Calculated properties

crystal  space group  system  method  remark  result
M-fergusonite lutetium orthoniobate  -  -  r²SCAN  -  bulk modulus B_0 162 GPa
In2Bi  P63/mmc  (21-30) surface  RPBE  -  specific surface energy 0.21 J m-2
F3ORe  P42/mnm  -  HSE  -  calculated SOC-corrected band gap 0.00 eV
calcium palladium phosphide Ca2Pd4P3  I-4m2  -  r²SCAN  -  palladium 4d occupation number per atom 9.3; DOS-weighted average of E − E_F over occupied Pd 4d states -3.42 eV; phosphorus 3p occupation number per atom 4.0; DOS-weighted average of E − E_F over occupied P 3p states -3.83 eV
potassium silver hafnium sulfide K3AgHf3S8  R-3m  -  r²SCAN  -  effective mass of holes in the a–b plane 0.56 m0; c-axis hole effective mass 5.5 m0
Pmmn Cu3Al(001) on P4/nmm WO3(001)  -  -  r2SCAN+rVV10  this method failed a lab check: work of separation  work of separation per unit area 1.21 J m-2
Ti-Ta-Mo compound TiTaMo  C2/m  -  r²SCAN  -  modulus of rigidity (G) 73 GPa; elastic modulus (E) 195 GPa
iridium niobium sulfide IrNb3S6  P6322  Mössbauer hyperfine parameters of 193Ir  r²SCAN  -  chemical isomer shift of Ir relative to iridium metal -1.49 mm/s
Ni-Pd-Cu-Sn compound Ni3Pd2CuSn2  Pm  -  HSE  doubtful: it includes the strain energy of another functional's geometry  E_form -0.28 eV per atom
sodium cobalt selenide Na6CoSe4  P63mc  (11-20) facet, outermost layer Na (out of NaSe), subsurface Se (out of NaSe) and Na  r²SCAN  -  μ_loc (topmost Co atoms) 2.40 μB
Ca-Mg-In compound CaMg4In2  P42/mnm  -  r²SCAN  -  shortest Mg–In distance 2.92 Å; shortest Ca–In distance 3.48 Å
Zn-Ga-Al compound Zn5GaAl2  Pbam  -  r²SCAN  -  aluminum 3p occupation number per atom 2.9; DOS-weighted average of E − E_F over occupied Al 3p states -4.42 eV